Computed values

r²SCAN+rVV10 run on Sc4TiN5 (I4/mmm) finished: conventional cell volume (Z = 2) = 217.6 Å³
DFT (LDA) run on Ti2SiC (P4/mmm) finished: unit-cell volume = 50.17 Å³, number of formula units Z = 1
DFT (PBEsol) run on Cs4PdNiAs4 (C2/m) finished: unit cell volume (20 atoms) = 637.7 Å³
AM05 run on VMoO5 (P4/n) finished: unit cell volume (14 atoms) = 207.2 Å³, volume per atom = 14.80 Å³
hybrid DFT (HSE06) run on Ga2AlP2Sb (Imm2) finished: unit cell volume = 276.1 Å³, number of formula units Z = 2
PET-OMat-S (machine-learned potential) run on Sc2MnCo2Al (C2/m) finished: conventional cell volume = 177.0 Å³, number of formula units Z = 2
DFT (PBE) run on Si3C2Ge (P3m1) finished: cell volume = 79.21 Å³, number of formula units Z = 1
DFT (r2SCAN) run on In2Ta2O5 (Imm2) finished: unit cell volume = 613.1 Å³, number of atoms in the cell = 36, volume per atom = 17.03 Å³
DFT (r2SCAN) run on FeNb3S6 (P6322) finished: unit cell volume (20 atoms) = 357.2 Å³
DFT (PBEsol) run on Li2CaThTe4 (P2/m) finished: unit cell volume (8 atoms) = 231.2 Å³
DFT (r2SCAN) run on CaPdIn5 (P4/mmm) finished: conventional cell volume (Z = 1) = 166.4 Å³
EAM (force field) run on ZrTa (Cmmm) finished: unit-cell volume = 81.02 Å³, number of formula units Z = 2, volume per atom = 20.25 Å³